First-principles data

InMg2MoO6 (space group P1, no. 1) / r2SCAN+U / vibrational entropy (50 K): 7 J/(mol K) / vibrational entropy (100 K): 34 J/(mol K) / vibrational entropy (200 K): 106 J/(mol K) / vibrational entropy (298 K): 173 J/(mol K) / vibrational entropy (600 K): 322 J/(mol K) / vibrational entropy (1000 K): 443 J/(mol K)
Ga4Sc4Y5 (space group I4/m, no. 87) / DFT-r2SCAN / energy above hull: 49 meV/atom / cohesive energy: 4.18 eV/atom / states at Fermi level: 0.72 per eV per atom / unenhanced Sommerfeld coefficient: 22.0 mJ/(mol K²) / density: 4.69 g/cm³
LiNaS (space group P4/nmm, no. 129) / DFT-PBEsol / lowest optical phonon at the zone centre (negative if imaginary): 138.6 cm⁻¹ / mean linear thermal expansion coefficient at 300 K: 27.20 10⁻⁶/K / thermal expansion coefficient across the c axis at 300 K: 32.12 10⁻⁶/K / thermal expansion coefficient along the c axis at 300 K: 17.37 10⁻⁶/K / mean Grüneisen parameter at 300 K: 1.441 / heat capacity at constant pressure at 300 K: 68.43 J/(mol K)
InIrPtZr (space group I-4m2, no. 119) / DFT-r2SCAN / energy above hull: 59 meV/atom / cohesive energy: 6.03 eV/atom / states at Fermi level: 0.11 per eV per atom / unenhanced Sommerfeld coefficient: 1.00 mJ/(mol K²) / density: 14.21 g/cm³ / formation energy with spin-orbit coupling: -0.783 eV/atom
Y8NiZn2 (space group C2/m) / DFT-r2SCAN / energy above hull: 61 meV/atom / cohesive energy: 3.85 eV/atom / states at Fermi level: 0.49 per eV per atom / unenhanced Sommerfeld coefficient: 12.6 mJ/(mol K²) / density: 5.11 g/cm³
CrNbRuTa (space group P4mm, no. 99) / DFT-r2SCAN / energy above hull: 38 meV/atom / cohesive energy: 6.27 eV/atom / states at Fermi level: 0.30 per eV per atom / unenhanced Sommerfeld coefficient: 2.84 mJ/(mol K²) / density: 11.69 g/cm³ / formation energy with spin-orbit coupling: -0.228 eV/atom
Zr4Zn2O (space group C2/m) / a learned potential, harmonic, at constant volume, without any electrons' part, on a structure that the potential relaxed and DFT didn't / harmonic heat capacity at 298 K by a learned potential: 160.3 J/(mol K)
Bi2InPd7Sb2 (space group C2/m, no. 12) / DFT-r2SCAN / energy above hull: 72 meV/atom / cohesive energy: 3.75 eV/atom / states at Fermi level: 0.39 per eV per atom / unenhanced Sommerfeld coefficient: 10.9 mJ/(mol K²) / density: 10.22 g/cm³ / formation energy with spin-orbit coupling: -0.344 eV/atom
Ga3Ni4Y2Zn (space group P-4m2, no. 115) / DFT-r2SCAN / energy above hull: 30 meV/atom / cohesive energy: 4.23 eV/atom / states at Fermi level: 0.62 per eV per atom / unenhanced Sommerfeld coefficient: 14.7 mJ/(mol K²) / density: 7.16 g/cm³
Ti2Ni2GeSi (space group P4mm) / PBEsol+DMFT / electronic heat capacity coefficient γ: 10.242 mJ/(mol K²)
Ni4O12P3 (space group P2_1/c, no. 14) / r2SCAN+U, harmonic / ratio of the lowest phonon gap's upper edge to its lower (1 if there is no gap) by r2SCAN+U: 1.04 / zero-point energy by r2SCAN+U: 86.7 meV per atom / vibrational entropy at 298 K by r2SCAN+U: 298 J/(mol K) / harmonic heat capacity per volume at 298 K by r2SCAN+U: 2.598 MJ/(m³·K)
GaCr4Te8 (space group F-43m) / r2SCAN+rVV10 / energy above hull: 8 meV/atom / cohesive energy: 3.35 eV/atom / states at Fermi level: 0.37 per eV per atom / unenhanced Sommerfeld coefficient: 11.4 mJ/(mol K²) / density: 6.11 g/cm³ / formation energy with spin-orbit coupling: -0.419 eV/atom
C2NS2Sc6 (space group C2/m, no. 12) / DFT-r2SCAN / energy above hull: 6 meV/atom / cohesive energy: 6.08 eV/atom / states at Fermi level: 0.27 per eV per atom / unenhanced Sommerfeld coefficient: 6.9 mJ/(mol K²) / density: 3.57 g/cm³
amorphous Si23Se77 / r2SCAN+rVV10 (remark: a learned potential made the glass) / vibrational entropy at 300 K: 4.56 k_B per atom / zero-point energy: 35.1 meV/atom
Cs2Te (space group Pnma, no. 62) / r2SCAN+rVV10 / vibrational entropy (50 K): 56.4 J/(mol K) / vibrational entropy (100 K): 102.0 J/(mol K) / vibrational entropy (200 K): 152.4 J/(mol K) / vibrational entropy (298 K): 181.8 J/(mol K) / vibrational entropy (600 K): 234.0 J/(mol K) / vibrational entropy (1000 K): 272.1 J/(mol K)
Cd2Tm (space group P6/mmm, no. 191) / DFT-r2SCAN / energy above hull: 0.0 meV/atom / states at Fermi level: 0.61 per eV per atom / unenhanced Sommerfeld coefficient: 4.29 mJ/(mol K²) / density: 9.33 g/cm³